Within GGA-PBEsol, La3Pt2O7 (I4/mmm) is found to have a unit cell volume (Z = 2) of 331.3 Å³.
CmCd3O4 (Pm-3m) was studied in GGA-PBEsol, where its conventional cell volume (8 atoms) equals 112.1 Å³.
Within GGA-PBE, GaAlSb2 (R3m) is found to have a unit cell volume (hexagonal axes) of 361.7 Å³ and a number of formula units Z of 3.
Within HSE, CaZn2N2 (P-3m1) is found to have a volume of the conventional unit cell of 61.65 Å³ and a number of formula units Z of 1.
Within LDA, NaLiIn2Te4 (I-4) is found to have a volume of the unit cell of 543.4 Å³ and a number of atoms in the cell of 16.
Within HISS, Hg3ZnTe4 (Pm) is found to have a unit-cell volume of 264.0 Å³ and a number of formula units Z of 1.
Pr3Ni4Ga4 (Immm) was studied in r²SCAN, where its unit cell volume (22 atoms) equals 420.4 Å³.
Within r2SCAN+rVV10, Mn2C (Pnnm) is found to have a conventional cell volume of 62.60 Å³, a number of atoms in the cell of 6 and a volume per atom of 10.43 Å³.
Co2NiSi6 (P-3m1) was studied in r²SCAN, where its unit-cell volume (9 atoms) equals 113.4 Å³.
Within AM05, cubic Laves phase MgCu2 is found to have a volume of the unit cell of 336.0 Å³ and a number of formula units Z of 8.
Within PBE+D3(BJ), WSeTe (P63mc) is found to have a unit cell volume of 131.5 Å³ and a number of formula units Z of 2.
Cu3PTe4 (P-43m) was studied in MACE-MPA-0 (machine-learned potential), where its conventional cell volume equals 210.8 Å³ and its number of formula units Z equals 1.
Within GGA-PBEsol, B3Al2N3P2 (R3m) is found to have a unit cell volume (hexagonal axes, Z = 3) of 304.4 Å³ and a volume per atom of 10.15 Å³.
SiSe (Cmc21) was studied in r²SCAN, where its cell volume equals 204.9 Å³ and its number of atoms in the cell equals 8.
ScN (P-6m2) was studied in GGA-PBE, where its unit cell volume (2 atoms) equals 23.59 Å³.
Within N12, K4OCl2 (I4/mmm) is found to have a unit-cell volume of 412.0 Å³, a number of formula units Z of 2 and a volume per atom of 29.43 Å³.
Within r²SCAN, ordered W0.25Mo0.75 (Pm-3n) is found to have a cell volume of 127.6 Å³ and a number of atoms in the cell of 8.
Within SevenNet-l3i5 (machine-learned potential), Pd3Ni3GeSi5 (P4mm) (remark: doubtful: it relaxed to a cell whose proportions differ from the given one's by over 8%) is found to have a unit cell volume of 158.2 Å³ and a number of atoms in the cell of 12.
Within MACE-MPA-0 (machine-learned potential), rock-salt InN (Fm-3m) is found to have a unit-cell volume of 103.5 Å³, a number of atoms in the cell of 8 and a volume per atom of 12.93 Å³.
Within PET-OMAD-S (machine-learned potential), Pt3Sn7 (Im-3m) is found to have a conventional cell volume (Z = 4) of 881.9 Å³.
wurtzite CdS was studied in LDA, where its cell volume (4 atoms) equals 97.72 Å³.
Within GGA-PBEsol, Zr5W2 (R-3m) is found to have a unit cell volume (hexagonal axes, Z = 3) of 417.0 Å³.
Hf2Cu2GaSiAs2 (P-4m2) was studied in mBEEF, where its unit cell volume (Z = 1) equals 124.7 Å³.
Within r²SCAN, Pb2InAlS5 (Cmc21) is found to have a unit cell volume (Z = 4) of 846.0 Å³ and a volume per atom of 23.50 Å³.